First-principles data

orthorhombic Ba2Sn (#62), indium dopant on a tin site
functional: r2SCAN with HSE06 band edges
unpaired electrons (charge +1): 2
unpaired electrons (charge 0): 1
unpaired electrons (charge -1): 0.00

monoclinic Pb7V4O8F18 (#14)
functional: r²SCAN
mean electron effective mass: 15.00 electron masses

tetragonal Ba2Mn2OSe2F2 (#139), temperature: 300 K
functional: r²SCAN
median free path (heat carriers): 8.5 nm
median speed (heat carriers): 2.0 km/s
median lifetime (heat carriers): 4.5 ps

tetragonal BaMgBiF (#129), p-type transport
functional: HSE06 + SOC
Seebeck coefficient at 300 K (doping 1e+18 per cm³): 451 μV/K
Seebeck coefficient at 300 K (doping 1e+19 per cm³): 253 μV/K
Seebeck coefficient at 300 K (doping 1e+20 per cm³): 73 μV/K
Seebeck coefficient at 300 K (doping 1e+21 per cm³): 39 μV/K

ThRu (Cmcm)
functional: r²SCAN
volume: 22 Å³ per atom

monoclinic K2FeCl4 (#4)
functional: r2SCAN+U+rVV10
computed least direct gap: 2.98 eV

Ca3Cu2In3 (C2/m)
functional: r²SCAN
states at the Fermi level: 0.49 per eV per atom

monoclinic Y3PO3 (#12)
functional: r2SCAN shifted to the HSE06 gap
refractive index at long wavelengths: 2.49
electronic permittivity: 6.20
refractive index at 589 nm: 2.78
birefringence at long wavelengths: 0.330
birefringence at 589 nm: 0.710
onset of direct absorption at 1 per μm: 2.34 eV

tetragonal BaSr2AlO4F (#140), conduction electrons
functional: r2SCAN + SOC
highest power factor over relaxation time (300 K): 11 ×10¹⁰ W/(m K² s)
highest power factor over relaxation time (600 K): 29 ×10¹⁰ W/(m K² s)
highest power factor over relaxation time (900 K): 40 ×10¹⁰ W/(m K² s)

hexagonal CaIr3B2 (#191)
functional: r²SCAN
field gradient Vzz (Ca): 4.80 ×10²¹ V/m²
field gradient's asymmetry (Ca): 0.00
quadrupole coupling size (Ca): 4.73 MHz
highest NQR line (Ca): 1.01 MHz
field gradient's asymmetry (B): 0.00

herbertsmithite (Cu3Zn(OH)6Cl2), temperature: 300 K
functional: r²SCAN
median free path (heat carriers): 34 nm
median speed (heat carriers): 2.9 km/s

tetragonal ZrSiPo (#129)
functional: HSE
computed band gap: 0.0 eV

monoclinic Cs3PO3S (#11)
functional: r²SCAN
elastic constant (C11): 36.2 GPa
elastic constant (C12): 13.2 GPa
elastic constant (C13): 19.8 GPa
elastic constant (C22): 48.4 GPa
elastic constant (C23): 20.2 GPa
elastic constant (C33): 51.7 GPa

orthorhombic NbFeP (#62)
functional: r2SCAN + SOC
remark: The undoped crystal's own electrons and holes change the coefficient by 10 μV/K or more up to 10²¹ per cm³ at 300 K, up to 10²¹ at 600 K and up to 10²¹ at 900 K, and the second set's often at heavier doping and lower temperature too. Those values, of which some even have their sign reversed, hang on the overlap, and on giving electrons and holes the same relaxation time. r2SCAN can close a real gap
undoped Seebeck coefficient (a, 300 K): -2 μV/K
undoped Seebeck coefficient (a, 600 K): -2 μV/K
undoped Seebeck coefficient (a, 900 K): -1 μV/K
undoped Seebeck coefficient (b, 300 K): -11 μV/K
undoped Seebeck coefficient (b, 600 K): -16 μV/K
undoped Seebeck coefficient (b, 900 K): -14 μV/K

orthorhombic Fe2RuGe (#47)
functional: r²SCAN
net magnetic moment: 0.0 μB per atom

Mn2Si (P63/mmc)
functional: r²SCAN
colour CIELAB (L*): 76
colour CIELAB (a*): 0.00
colour CIELAB (b*): 3
colour CIELAB (C*): 3